Calculations on RbPr2CuS4 (space group Cmcm) with r2SCAN+rVV10 shifted to the HSE06 gap yield a refractive index for 589 nm light polarised parallel to the a-axis of 2.58, an index of refraction along b at a wavelength of 589 nm of 2.46 and a RI at 589 nm (along c) of 2.68.